Computed values

Fr6IBr5 [C2/m] was studied in r2SCAN+rVV10, where its field gradient Vzz (I) equals -0.61 ×10²¹ V/m², its field gradient's asymmetry (I) equals 0.02, its quadrupole coupling size (I) equals 10.2 MHz and its highest NQR line (I) equals 3.06 MHz.

BaMg₂Sn₄ [Immm] was studied in r2SCAN, where its field gradient Vzz (Ba) equals -3.65 ×10²¹ V/m², its field gradient's asymmetry (Ba) equals 0.55, its quadrupole coupling size (Ba) equals 20.8 MHz, its highest NQR line (Ba) equals 10.9 MHz, its field gradient Vzz (Mg) equals 0.75 ×10²¹ V/m² and its field gradient's asymmetry (Mg) equals 0.35.

Ti2Fe2RhPtGa2 [P-4m2] was studied in r2SCAN, where its field gradient Vzz (Ti) equals 0.41 ×10²¹ V/m², its field gradient's asymmetry (Ti) equals 0.25, its quadrupole coupling size (Ti) equals 2.42 MHz, its highest NQR line (Ti) equals 0.516 MHz, its field gradient Vzz (Rh) equals -1.28 ×10²¹ V/m² and its field gradient's asymmetry (Rh) equals 0.06.

Within r2SCAN+rVV10, Cs₂ScGaSe₄ [Fddd] is found to have a field gradient Vzz (Cs) of 6.79 ×10²¹ V/m², a field gradient's asymmetry (Cs) of 0.44, a quadrupole coupling size (Cs) of 0.563 MHz, a highest NQR line (Cs) of 0.118 MHz, a field gradient Vzz (Sc) of -1.00 ×10²¹ V/m² and a field gradient's asymmetry (Sc) of 0.83.

Sb(SO4)(OH)·H2O [P21/c] was studied in r2SCAN+rVV10, where its field gradient Vzz (Sb) equals -30.3 ×10²¹ V/m², its field gradient's asymmetry (Sb) equals 0.10, its quadrupole coupling size (Sb) equals 397 MHz, its highest NQR line (Sb) equals 119 MHz, its field gradient Vzz (S) equals 3.68 ×10²¹ V/m² and its field gradient's asymmetry (S) equals 0.53.

Within r2SCAN, LaMg₂Ag [Cmcm] is found to have a field gradient Vzz (La) of -5.65 ×10²¹ V/m², a field gradient's asymmetry (La) of 0.65, a quadrupole coupling size (La) of 28.2 MHz, a highest NQR line (La) of 5.77 MHz, a field gradient Vzz (Mg) of -0.53 ×10²¹ V/m² and a field gradient's asymmetry (Mg) of 0.65.

Within r2SCAN, Sc₄NiRu [P4/mmm] is found to have a field gradient Vzz (Ru) of 8.71 ×10²¹ V/m², a field gradient's asymmetry (Ru) of 0.00, a quadrupole coupling size (Ru) of 96.9 MHz and a highest NQR line (Ru) of 29.1 MHz.

Within r2SCAN, Pd₄Ag₃Al [I4/mmm] is found to have a field gradient Vzz (Pd) of -4.05 ×10²¹ V/m², a field gradient's asymmetry (Pd) of 0.15, a quadrupole coupling size (Pd) of 64.6 MHz, a highest NQR line (Pd) of 19.3 MHz, a field gradient Vzz (Al) of -0.53 ×10²¹ V/m² and a field gradient's asymmetry (Al) of 0.00.

Within r2SCAN, Ca₂Rh₂B [C2/c] is found to have a field gradient Vzz (B) of 1.04 ×10²¹ V/m², a field gradient's asymmetry (B) of 0.80, a quadrupole coupling size (B) of 1.02 MHz and a highest NQR line (B) of 0.560 MHz.

Within r2SCAN, LaYPt₄Ge₄ [P4mm] is found to have a field gradient Vzz (La) of 3.01 ×10²¹ V/m², a field gradient's asymmetry (La) of 0.00, a quadrupole coupling size (La) of 15.0 MHz, a highest NQR line (La) of 3.21 MHz, a field gradient Vzz (Y) of 0.76 ×10²¹ V/m² and a field gradient's asymmetry (Y) of 0.00.

Ni2Te3Se [C2/m] was studied in r2SCAN+rVV10, where its field gradient Vzz (Se) equals 3.06 ×10²¹ V/m² and its field gradient's asymmetry (Se) equals 0.38.

Within r2SCAN+rVV10, K₄Sc₃UTe₈ [R-3m] is found to have a field gradient Vzz (Sc) of -0.46 ×10²¹ V/m², a field gradient's asymmetry (Sc) of 0.04, a quadrupole coupling size (Sc) of 2.46 MHz and a highest NQR line (Sc) of 0.527 MHz.